First-principles data

According to r²SCAN, LaPt₂Si₂Y (P3̄m1) has a N(EF) with SOC of 0.68 per eV per atom and a cohesion energy calculated with SO coupling of 5.82 eV/atom.

At the r²SCAN level, AlGeHf₄ (I422) shows a N(EF) with SOC of 0.58 per eV per atom.